[r²SCAN+U] Cu3 Ga2 O6 Sc1 (P6_3/mcm): unit cell volume (24 atoms) = 276.7 Å³
[AM05] Si2 Sn1 (I-4m2): cell volume V = 297.6 Å³, number of formula units Z = 4
[r²SCAN+rVV10] CsAg2PSe4 (I222): unit cell volume = 456.3 Å³, number of atoms in the cell = 16
[PBEsol] Hg2 S5 Zn3 (Cm): unit cell volume (20 atoms) = 431.8 Å³
[rVV10] Hf2 S1 Se5 Sn1 (P3m1): cell volume V (9 atoms) = 232.2 Å³
[r²SCAN] F6 Ga1 Li1 Pb1 (P-31c): unit cell volume (Z = 2) = 243.2 Å³
[r²SCAN] NdHfSi4C2N5 (Cc): unit cell volume (52 atoms) = 595.9 Å³
[LDA] Cr1 Hf2 N1 (Immm): volume of the unit cell = 115.1 Å³, number of atoms in the cell = 8, volume per atom = 14.38 Å³
[r²SCAN] Ca1 N4 Ta2 (C2/m): unit cell volume = 189.4 Å³, number of formula units Z = 2
[MS2] Ba1 Li1 P1 (P-6m2): cell volume (3 atoms) = 75.54 Å³
[PBE] Cr1 Mo2 O6 (P2_1/c): unit cell volume = 194.8 Å³, number of atoms in the cell = 18
[PBEsol] S4 Se1 Sn4 Te3 (R3m): volume of the unit cell (hexagonal axes) = 974.7 Å³, number of formula units Z = 3